DFT results

r²SCANh gives tetragonal K2Rb2Ge9 (I4mm) a calculated energy band gap of 1.76 eV.
RPA+ on HSE06's orbitals predicts that F hopping between interstitial positions in rock salt MgO (q = +1) (remark: At the highest saddle the closed shell isn't the lowest electronic state; this method missed its lab check) has an Em (3D) of 2.82 eV.
r2SCAN gives monoclinic NpSc2K2O6 (C2/m) an energy above the convex hull of 56 meV/atom, a crystal binding energy relative to isolated atoms of 5.98 eV per atom, a crystal density of 4.71 g/cm³ and a spin-orbit-corrected formation energy per atom of -3.150 eV per atom.
HSE06 predicts that Fr2AsOCl4F (I4mm) (-1.6% uniaxial strain along [001]) has a calculated energy band gap of 3.56 eV.
r2SCAN predicts that tetragonal Pt3NbLa2Si4 (P-4m2) has a shear modulus μ of 60.5 GPa, a modulus of elasticity of 159 GPa, a Poisson ratio (ν) of 0.32, a crystal density of 9.43 g/cm³ and a bulk modulus of 145 GPa.
HSE06 with spin–orbit coupling predicts that Zr2RuPdSb2 (I-42d) has an undoped electrical conductivity over relaxation time along the a axis at 600 K of 0.00012 ×10¹⁸ per Ω m s, an undoped electrical conductivity over relaxation time along the a axis at 900 K of 0.010 ×10¹⁸ per Ω m s, a relaxation-time-normalized electrical conductivity of the undoped crystal parallel to the c axis at 600 K of 9.2e-05 ×10¹⁸ per Ω m s and a relaxation-time-normalized electrical conductivity of the undoped crystal parallel to the c axis at 900 K of 0.0070 ×10¹⁸ per Ω m s.
r²SCAN+rVV10 predicts that amorphous Si-Mg-O-N (cation ratio Si:Mg = 90:10, N/(N+O) = 0.16) (remark: a learned potential made the glass) has a phonon heat capacity Cv(500 K) in the harmonic approximation of 0.977 kJ/(kg K) and a phonon heat capacity Cv(600 K) in the harmonic approximation of 1.04 kJ/(kg K).
HSE06+D3(BJ) gives SOI2 (P21/m) (on the lattice of SOBr2) a minimum optical phonon frequency ω_min at the Γ point (imaginary modes negative) of 26.10 cm⁻¹.
r²SCAN with spin–orbit coupling predicts that holes in monoclinic Pt3Mg2O8 (C2/m) has a Seebeck coefficient α for a doping density of 1e+18/cm³ at 900 K of 788 uV/K, a Seebeck coefficient α for a doping density of 1e+19/cm³ at 900 K of 590 uV/K, a Seebeck coefficient α for a doping density of 1e+20/cm³ at 900 K of 392 uV/K and a Seebeck coefficient α for a doping density of 1e+21/cm³ at 900 K of 199 uV/K.
r2SCAN predicts that spinel Rh4FeCuS8 (F-43m) has a formation energy of -0.61 eV per atom.
r²SCAN with spin–orbit coupling predicts that cubic TaTl3Se4 (I-43m) has a spin splitting of the valence band of 23 meV, a valence-band spin-splitting constant of 0.50 eV Å and a SOC-induced conduction-band spin splitting of 0.00 meV.
r²SCAN+rVV10 predicts that amorphous Hf-La-O-N (cation ratio Hf:La = 67:33, N/(N+O) = 0.36) (remark: a learned potential made the glass) has a volumetric mass density of 8.51 g/cm³.
HSE06 predicts that the (110) surface of ZnNi9O10 (P-1) (ending in Ni5O5 over ZnNi4O5, from the bulk band edges) has an E_vac − E_CBM of 1.55 eV.
r²SCAN with HSE06 band edges gives P incorporated on the Si sublattice (PSi) in orthorhombic K3ErSi3O10H2 (Pnma) (defect on 8d at 0.1, 0.6, 0.91, under the growth conditions where it forms most easily) a midgap formation energy of 0.69 eV.
r²SCAN+rVV10 gives triclinic C13H12Cl3N3Zn (P-1) a number of 2p electrons per carbon atom in filled states of 2.7, a barycentre of the filled part of the C 2p band referenced to the valence band edge Ev of -5.36 eV, a number of 3p electrons per chlorine atom in filled states of 5.7 and a barycentre of the filled part of the Cl 3p band referenced to the valence band edge Ev of -2.26 eV.
r²SCAN+rVV10 predicts that Ba3AlS4Cl (Pnma) has a specific heat cv at 298 K of 0.343 kJ/(kg K).
r²SCAN+rVV10 predicts that Sr4CeTh3P8 (R-3m) has an effective hole mass parallel to the ab plane of 0.64 m_0 and an effective hole mass along the crystallographic c axis of 1.0 m_0.
r²SCAN with HSE06 band edges predicts that Si on B's site in MgSn(BO3)2 (R-3) (in the growth that favours it most) has a midgap formation energy of 1.63 eV.
HSE06 gives the O 1s core level of tetragonal Zr3HfO8 (I-42m) a binding energy relative to the valence band maximum of 526.28 eV.
r2SCAN gives rhombohedral Cu2RhSr (R-3m) an unscreened Drude plasma energy of 4.37 eV, a minimum principal-axis bare plasma energy ħω_p,min of 2.88 eV, an energy of the lowest-lying plasmon of 6.76 eV, a plasmonic figure of merit −ε′/ε″ at 633 nm of 0.00, a solar absorptance of an opaque sample of 47 % and a T_lum (film thickness 10 nm) of 29 %.
r2SCAN gives hexagonal Ni2HfAs (P6_3/mmc) a number of 5d electrons per hafnium atom in filled states of 3.1, a hafnium 5d band centre (filled states only, Fermi level at zero) of -3.03 eV, a number of 3d electrons per nickel atom in filled states of 8.9, a nickel 3d band centre (filled states only, Fermi level at zero) of -2.33 eV, a number of 4s electrons per arsenic atom in filled states of 1.5 and an arsenic 4s band centre (filled states only, Fermi level at zero) of -12.68 eV.
HSE06 gives monoclinic TeSeI2 (Cm) a calculated energy band gap of 0.75 eV.
r2SCAN gives rhombohedral Ta3In2S6 (R32) a DOS at EF with SOC of 0.24 per eV per atom.
r2SCAN predicts that orthorhombic Ni3Si2 (Fdd2) has a R at λ = 450 nm of 49 %, a R at λ = 550 nm of 50 %, a R at λ = 633 nm of 55 % and a R at λ = 650 nm of 55 %.